Calculated properties

compound & symmetry & case & functional & largest PM-state long-lived site magnetic moment along one axis calculated with DMFT [Bohr magnetons] & largest equal-time local moment along one axis in DMFT [Bohr magnetons] \\
\hline
Ca$_{2}$MgMn$_{2}$As$_{2}$O$_{2}$ & I4/mmm & double counting: following, kelvin: 600 & r²SCAN+DMFT at 600 K, paramagnetic & 4.46 & 4.52 \\